Calculated properties

Formula & Symmetry & Functional & Unit cell volume (hexagonal axes) [Å³] & Number of formula units Z \\
\hline
Mn4Co11Si5 & R-3m & GGA-PBE & 664.2 & 3 \\